## CaNi2As2 (P4/nmm), -3% biaxial strain in the (001) plane
r²SCAN results
average volume per atom: 15.7 Å^3/atom

## BaZn2(PO4)2 (P21/c), Zn vacancy, site 4e at 0.43 0.07 0.71
r²SCAN with HSE06 band edges results
no. of unpaired e⁻ (charge +2): 0.00
no. of unpaired e⁻ (charge -1): 1
no. of unpaired e⁻ (charge -2): 0.00

## Sr<sub>3</sub>Cu<sub>2</sub>Zn<sub>2</sub>Sb<sub>4</sub> (strontium copper zinc antimonide) (P-3m1), Ga atom occupying a Zn lattice site (GaZn), 1-in-6 replacement
HSE results
calculated occupied-unoccupied gap: 0.000 eV

## BeCd<sub>3</sub>S<sub>2</sub>Te<sub>2</sub> (Pm), (001) in-plane biaxial strain of -1.5%
HSE results
calculated band gap: 1.23 eV